First-principles data

| formula | space group | method | remark | result |
|---|---|---|---|---|
| PdNi | P-6m2 | PBEsol | - | net magnetic moment per formula unit 1.06 μB |
| trigonal GaInS3 | P-3m1, #164 | r2SCAN+rVV10 | - | magnetic moment per formula unit 0.00 μB |
| triclinic CsF8Hg2Na | P-1, #2 | r2SCAN | - | total magnetic moment 0.00 μB/formula unit |
| tetragonal MnSiSm | P4/nmm, #129 | MS-B86bl | doubtful; other calculations of this phase find no net moment | magnetic moment per formula unit 3.91 μB |
| orthorhombic Fe2MnPd4Pt5 | Pmm2, #25 | TPSS | another spin order may be lower | total spin moment per formula unit 13.25 μB |
| orthorhombic Ir5Mn8Ti | Cmmm, #65 | r2SCAN | - | total magnetic moment 0.00 μB/formula unit |
| monoclinic Nb3S3Ta6Te2 | P21/m, #11 | r2SCAN | - | net moment 0.00 μB per formula unit |
| trigonal Cl6CuNiTl2 | P-3m1, #164 | TM | another spin order may be lower | magnetic moment per formula unit 3.0 μB |
| orthorhombic FeNi4Rh | Amm2, #38 | HSE06 | doubtful: the cell isn't fully relaxed | magnetic moment 7.36 μB/formula unit |
| tetragonal O15Rb4U5 | P4/mmm, #123 | r2SCAN | - | magnetic moment per formula unit 1.00 μB |
| CuAu3 | Pm-3m | r2SCAN | - | total spin moment 0.00 μB per formula unit |
| orthorhombic B2CoCr | Pnma, #62 | PBE | - | magnetic moment 0.00 μB/formula unit |